Simulation summary

NaCa3Mg3FeSi8O24 (P2, no. 3)
functional: r²SCAN+U
formation energy relative to the convex hull: 0.0 meV per atom
density: 3.34 g/cc

Mg2ZnSe2S (Cmc21), Mg vacancy, in the growth that favours it most
functional: r²SCAN with HSE06 band edges
E_form at the VBM (q = +4): 1.44 eV
E_form at the VBM (q = +3): 0.84 eV
E_form at the VBM (q = +2): 0.73 eV
E_form at the VBM (q = +1): 2.12 eV
E_form at the VBM (q = 0): 2.77 eV
E_form at the VBM (q = -1): 3.33 eV

C36 TaZn2
functional: r2SCAN meta-GGA
elastic constant C11: 307 GPa
elastic constant C12: 95.1 GPa
elastic constant C13: 102 GPa
elastic constant C33: 311 GPa
elastic constant C44: 104 GPa

LaIrIn2 (Cmcm), (010) surface, 15.3 Å film
functional: r²SCAN+SOC
WF: 3.09 eV

BiCu3S4 (I-42m, no. 121), neutral Bi monovacancy (VBi), Bi-rich
functional: r2SCAN meta-GGA
unrelaxed formation energy E_f: 2.91 eV

Fe6Al2B (P-62m)
functional: vdW-DF2
DOS within ~0.4 eV of EF: 0.816 states/eV per atom
spin polarization around the Fermi energy: -23.04 %
largest atomic spin magnetic moment: 2.074 μ_B

ScHfCuGa (F-43m)
functional: r2SCAN meta-GGA
R(450 nm): 47 %
R(550 nm): 48 %
R(633 nm): 53 %
R(650 nm): 54 %

NbFe2Pt3 (P4/mmm, no. 123)
functional: r2SCAN meta-GGA
modulus of the Fe atomic spin moment with SO coupling: 3.31 μ_B

C21H12OSe2 (P2/c, no. 13)
functional: r²SCAN+D3(BJ)
remark: doubtful: the cells may differ in a second way, such as a distortion that only some of them made, so their differences needn't come from the stated change; without LO-TO splitting
highest-frequency Γ mode without LO–TO splitting: 3200 cm-1

amorphous Al2O3, Mn on Al's site
functional: HSE06 hybrid DFT
remark: this method failed its lab check; a learned potential made the glass; often metastable; the carrier often lies away from the defect
σ of ε(+2/+1) − E_VBM over sites: 0.33 eV

U2Ir2In (P4/mbm, no. 127)
functional: HSE06 hybrid DFT
calculated band-gap energy: 0.00 eV

CrSBr (Pmmn, no. 59), (001) surface
functional: r²SCAN+rVV10
surface ionization potential (IP): 6.42 eV

MnFe3Si4 (R3, no. 146)
functional: r²SCAN+DMFT at 600 K with a fixed double counting, paramagnetic
band gap of the paramagnetic state from DMFT: 0.0 eV
DMFT mass enhancement 1/Z: 1.47
maximum DMFT instantaneous local moment √⟨m_z²⟩: 1.83 μ_B
largest long-lived local moment of the paramagnet along a single axis from dynamical mean-field theory: 0.46 μ_B

Pr3WO6(BO3) (P63, no. 173)
functional: r2SCAN meta-GGA
energy offset between the first and second valence bands: 0.00 eV

ordered ZnSn0.5Si0.5P2 (I-4, no. 82), vanadium atom occupying a Sn lattice site
functional: r²SCAN with HSE06 band edges
ZPL (e⁻ capture at q = 0): 1.20 eV
lattice reorganization energy λ (e⁻ capture, initial q = 0): 0.15 eV
mean phonon energy of the q → q − 1 electron-capture transition with q = 0: 37 meV
HR factor S, lower limit (e⁻ capture, charge state 0): 4.0
classical NMP barrier (e⁻ capture, initial charge state 0): 1.85 eV
PL peak position for radiative electron capture by the 0 charge state: 1.05 eV

Pt2SeS (P-4m2)
functional: HSE06 hybrid DFT
calculated band-gap energy: 1.37 eV